First-principles data

Calculations on Nb<sub>2</sub>NiRh (No. 139) with DFT (r2SCAN) yield an avg. Bader vol. (Nb) of 13.8 Å^3, an avg. Bader vol. (Ni) of 13.7 Å^3 and an avg. Bader vol. (Rh) of 18.1 Å^3.
With r2SCAN+U, we obtain for VWO<sub>4</sub> (No. 2) an avg. Bader vol. (V) of 8.0 Å^3, an avg. Bader vol. (W) of 9.8 Å^3 and an avg. Bader vol. (O) of 11.9 Å^3.
Calculations on Hf<sub>4</sub>Cu<sub>2</sub>In<sub>5</sub> (No. 10) with DFT (r2SCAN) yield an avg. Bader vol. (Hf) of 16.6 Å^3, an avg. Bader vol. (Cu) of 16.6 Å^3 and an avg. Bader vol. (In) of 24.2 Å^3.
Calculations on KTlHfCl<sub>6</sub> (No. 163) with r2SCAN+rVV10 yield an avg. Bader vol. (K) of 21.8 Å^3, an avg. Bader vol. (Tl) of 33.2 Å^3, an avg. Bader vol. (Hf) of 11.4 Å^3 and an avg. Bader vol. (Cl) of 34.1 Å^3.
Calculations on Ti<sub>6</sub>IrPt (No. 200) with DFT (r2SCAN) yield an avg. Bader vol. (Ti) of 11.8 Å^3, an avg. Bader vol. (Ir) of 28.3 Å^3 and an avg. Bader vol. (Pt) of 27.5 Å^3.
Calculations on VPd<sub>6</sub>Hg (No. 123) with DFT (r2SCAN) yield an avg. Bader vol. (V) of 9.9 Å^3, an avg. Bader vol. (Pd) of 15.8 Å^3 and an avg. Bader vol. (Hg) of 17.5 Å^3.
Calculations on Sc<sub>5</sub>CSe<sub>4</sub> (No. 87) with DFT (r2SCAN) yield an avg. Bader vol. (Sc) of 11.1 Å^3, an avg. Bader vol. (C) of 20.4 Å^3 and an avg. Bader vol. (Se) of 28.7 Å^3.
With r2SCAN+rVV10, we obtain for UOCl<sub>4</sub> (No. 87) an avg. Bader vol. (U) of 15.6 Å^3, an avg. Bader vol. (O) of 15.4 Å^3 and an avg. Bader vol. (Cl) of 31.7 Å^3.